First-principles data

Q: What does BLYP give for Cd1 Mg5 in #38?
A: The unit cell volume (12 atoms) is 274.8 Å³ and the volume per atom is 22.90 Å³.

Task: estimate the OFR2 result for C2 N1 Zr6 in #162.
Answer: cell volume 150.5 Å³ and number of atoms in the cell 9

Q: What does N12 give for Pd4Zn3Al in I4/mmm?
A: The volume of the conventional unit cell (16 atoms) is 224.0 Å³.

Task: estimate the DFT-r2SCAN result for Bi2 Se2 Te1 in #164.
Answer: volume of the unit cell 163.7 Å³ and number of atoms in the cell 5

Q: What does DFT-HSE06 give for Cr1 Cu1 S2 in #186?
A: The unit cell volume (8 atoms) is 132.4 Å³ and the volume per atom is 16.55 Å³.

Task: estimate the DFT-r2SCAN result for F1 I1 O1 Sn2 in #67.
Answer: volume of the conventional unit cell (Z = 4) 447.6 Å³

Q: What does DFT-r2SCAN give for CsLi2BS3 in Pmmn?
A: The volume of the conventional unit cell (14 atoms) is 297.2 Å³.

Task: estimate the PET-OMat-S (machine-learned potential) result for Pb5 S4 Te1 in #87.
Answer: conventional cell volume (20 atoms) 576.3 Å³ and volume per atom 28.82 Å³

Q: What does DFT-PBEsol give for HgZn4SSe4 in R3m?
A: The unit cell volume (hexagonal axes) is 686.2 Å³ and the number of atoms in the cell is 30.

Q: What does DFT-PBEsol give for Ru3Zn2Si in P2/m?
A: The cell volume (Z = 1) is 77.45 Å³.

Q: What does DFT-HSE06 give for Ag2ZnBr2I2 in P1?
A: The cell volume V is 240.7 Å³ and the number of atoms in the cell is 7.

Q: What does rigid-ion Morse (force field) give for Ba4 Ge1 O8 Sn1 in #6?
A: The volume of the conventional unit cell is 266.8 Å³ and the number of formula units Z is 1.

Task: estimate the DFT-r2SCAN result for As1 Ni1 Te1 in #198.
Answer: conventional cell volume (Z = 4) 225.4 Å³

Task: estimate the SCAN result for MgAgAs-type LuPtSb.
Answer: cell volume 266.2 Å³, number of atoms in the cell 12 and volume per atom 22.19 Å³

Q: What does DFT-PBEsol give for B1 In3 N4 in #6?
A: The cell volume is 102.2 Å³ and the number of formula units Z is 1.

Task: estimate the DFT-HSE06 result for H1 Lu1 O2 in #11.
Answer: unit cell volume 83.76 Å³ and number of formula units Z 2